Sc2CrMn3 (C2) by r²SCAN -> d ln μ/d ln V of the magnetic moment μ 0.88, bulk modulus of elasticity 62.8 GPa
cubic inverse Heusler Mn2RhSn (F-43m) by r²SCAN -> d ln μ/d ln V of the magnetic moment μ 0.54, bulk modulus of elasticity 128 GPa
Fe2NiRuP2 (Pmc2_1) by r²SCAN -> d ln μ/d ln V of the magnetic moment μ 1.16, bulk modulus of elasticity 217 GPa
PdPt2F9 (C2) by r²SCAN -> d ln μ/d ln V of the magnetic moment μ 2.25, bulk modulus of elasticity 20.0 GPa